Within r2SCAN, TlCrO4Br [C2/m] is found to have an electron mass (at 2° from the normal to the ab plane) of 1.1 m_e, an electron mass (along b) of 2.2 m_e and an electron mass (at 2° from a) of 2.6 m_e.

Within r2SCAN, monoclinic HgZrAs2O8 [C2/m, no. 12] is found to have an electron mass (at 9° from [101]) of 0.49 m_e, an electron mass (along b) of 0.75 m_e and an electron mass (at 18° from [10−1]) of 0.92 m_e.

Within r2SCAN, Sr6MnN5 [P63/mcm] is found to have an electron mass (in the ab plane) of 3.4 m_e and an electron mass (along c) of 9.6 m_e.

tetragonal In2CuLiTe4 [I-4, no. 82] was studied in r2SCAN+rVV10, where its electron mass (in the ab plane) equals 0.13 m_e and its electron mass (along c) equals 0.17 m_e.

monoclinic Os2NaRbO8 [C2/m, no. 12] was studied in r2SCAN, where its electron mass (along b) equals 3.8 m_e and its electron mass (at 20° from [101]) equals 12 m_e.

Within r2SCAN+rVV10, Tl3TbY2Te6 [C2/m] is found to have an electron mass (along a) of 0.41 m_e, an electron mass (along b) of 0.41 m_e and an electron mass (normal to the ab plane) of 5.2 m_e.

Within r2SCAN, monoclinic CrRaTeO6 [C2, no. 5] is found to have an electron mass (at 6° from [101]) of 6.7 m_e and an electron mass (at 2° from [10−1]) of 46 m_e.

trigonal ScK3Sb2O6 [P-3m1, no. 164] was studied in r2SCAN, where its electron mass (in the ab plane) equals 0.74 m_e and its electron mass (along c) equals 0.98 m_e.

Within r2SCAN+rVV10, chalcopyrite InLiSe2 is found to have an electron mass (in the ab plane) of 0.25 m_e and an electron mass (along c) of 0.27 m_e.

Within r2SCAN, hexagonal ReCs2H9 [P-62m, no. 189] is found to have an electron mass (in the ab plane) of 3.0 m_e and an electron mass (along c) of 0.69 m_e.

Within r2SCAN+rVV10, Fr2(OH)Cl [P21/m] is found to have an electron mass (normal to the bc plane) of 0.32 m_e, an electron mass (along b) of 0.33 m_e and an electron mass (along c) of 0.34 m_e.

monoclinic UMg2Ag3Se6 [C2/m, no. 12] was studied in r2SCAN, where its electron mass (at 9° from the normal to the bc plane) equals 1.7 m_e, its electron mass (along b) equals 3.0 m_e and its electron mass (at 9° from c) equals 3.8 m_e.

rhombohedral Ir2EuBa7O12 [R32, no. 155] was studied in r2SCAN, where its electron mass (in the ab plane) equals 49 m_e and its electron mass (along c) equals 38 m_e.

Within r2SCAN+rVV10, triclinic C18H10Cl2N2O [P-1, no. 2] is found to have an electron mass (at 16° from the normal to the ab plane) of 3.4 m_e and an electron mass (at 19° from [110]) of 11 m_e.

Within r2SCAN+rVV10, rhombohedral Tl5K3Br8 [R-3m, no. 166] is found to have an electron mass (in the ab plane) of 0.50 m_e and an electron mass (along c) of 0.54 m_e.

triclinic KAsIF3 [P-1, no. 2] was studied in r2SCAN, where its electron mass (at 13° from [11−1]) equals 3.3 m_e, its electron mass (at 27° from the normal to the bc plane) equals 5.1 m_e and its electron mass (at 3° from [011]) equals 7.1 m_e.

Within r2SCAN+rVV10, rhombohedral SnSb6Te10 [R-3m, no. 166] is found to have an electron mass (in the ab plane) of 0.27 m_e and an electron mass (along c) of 0.99 m_e.

Within r2SCAN+rVV10, monoclinic ErTbTl2Se4 [P2/m, no. 10] is found to have an electron mass (at 4° from the normal to the ab plane) of 2.0 m_e and an electron mass (across that direction) of 0.70 m_e.

hexagonal MnCs2H6 [P63mc, no. 186] was studied in r2SCAN, where its electron mass (in the ab plane) equals 8.6 m_e and its electron mass (along c) equals 26 m_e.

triclinic KIBr6 [P1, no. 1] was studied in r2SCAN+rVV10, where its electron mass (at 3° from c) equals 0.40 m_e, its electron mass (at 24° from [110]) equals 16 m_e and its electron mass (at 23° from [1−10]) equals 36 m_e.

orthorhombic Li4IBr2Cl [Pmn21, no. 31] was studied in r2SCAN+rVV10, where its electron mass (along c) equals 0.41 m_e, its electron mass (along a) equals 0.42 m_e and its electron mass (along b) equals 0.43 m_e.

Within r2SCAN+rVV10, monoclinic ErNaK2Cl6 [P21/c, no. 14] is found to have an electron mass (along b) of 6.0 m_e, an electron mass (at 16° from c) of 11 m_e and an electron mass (at 16° from the normal to the bc plane) of 20 m_e.

Within r2SCAN, TlCrAsO6 [C2] is found to have an electron mass (at 6° from the normal to the bc plane) of 1.0 m_e, an electron mass (at 6° from c) of 2.5 m_e and an electron mass (along b) of 9.9 m_e.

monoclinic ThBaNa2F8 [C2, no. 5] was studied in r2SCAN, where its electron mass (at 6° from [10−1]) equals 0.66 m_e, its electron mass (along b) equals 0.77 m_e and its electron mass (at 15° from [101]) equals 0.83 m_e.

In2HfBr5Cl [I4mm] was studied in r2SCAN+rVV10, where its electron mass (in the ab plane) equals 1.0 m_e and its electron mass (along c) equals 6.2 m_e.

triclinic La2GeO7C [P-1, no. 2] was studied in r2SCAN, where its electron mass (at 12° from c) equals 5.7 m_e, its electron mass (at 18° from the normal to the bc plane) equals 20 m_e and its electron mass (at 15° from the normal to the ac plane) equals 36 m_e.

monoclinic C13H14FNO7S [P21, no. 4] was studied in r2SCAN+rVV10, where its electron mass (at 13° from [10−1]) equals 7.2 m_e and its electron mass (at 22° from the normal to the bc plane) equals 8.8 m_e.

Within r2SCAN+rVV10, triclinic NaRbSiS3 [P-1, no. 2] is found to have an electron mass (at 16° from [1−1−1]) of 0.80 m_e, an electron mass (at 15° from a) of 1.7 m_e and an electron mass (at 24° from the normal to the ac plane) of 3.4 m_e.

Within r2SCAN+rVV10, orthorhombic C2H6AlCl3Te [Pbcm, no. 57] is found to have an electron mass (along c) of 0.83 m_e, an electron mass (along a) of 1.1 m_e and an electron mass (along b) of 1.4 m_e.

Within r2SCAN+rVV10, NaLi2Tl3Br6 [C2/m] is found to have an electron mass (at 23° from c) of 0.42 m_e, an electron mass (along b) of 0.53 m_e and an electron mass (at 14° from [101]) of 0.62 m_e.

Rb2Ge3P3 [C2/m] was studied in r2SCAN+rVV10, where its electron mass (along b) equals 0.50 m_e, its electron mass (at 14° from the normal to the bc plane) equals 1.1 m_e and its electron mass (at 14° from c) equals 2.4 m_e.